First-principles data

Ag4Mg4Sr3 (Immm, no. 71) | r²SCAN | Ag 4d electron count per atom (filled states) 9.9 | band center ε_4d − EF of occupied Ag states -5.17 eV
Cu9Si4Sr (I4/mcm, no. 140) | r²SCAN | Cu 3d electron count per atom (filled states) 9.7 | band center ε_3d − EF of occupied Cu states -3.71 eV | Si 3p electron count per atom (filled states) 3.5 | band center ε_3p − EF of occupied Si states -4.12 eV